- NiAs-type AlP, sulfur interstitial defect: r²SCAN binding energy of a single interstitial S atom -1.04 eV, volume occupied by a single inserted S atom 26.3 Å3, S-induced change in net cell magnetic moment (one atom added) 0.00 μ_B